formula  symmetry  functional  electrons' distance to the next band at their edge [eV]  holes' least distance to the next band, among the states near their edge [eV]  hole mass in the lightest direction [mₑ]  hole mass in the heaviest direction [mₑ]  distance from the holes' edge to the other spin's [eV]  holes' distance to the next band at their edge [eV]
As2Ca2Mg2O  C2/m, #12  DFT (r2SCAN)  1.09  0.43  0.20  2.28  0.00  0.68